Computed values

At the GGA-PBEsol level, CoFe2Pd8 in C2/m shows a volume of 13.8 Å³/atom.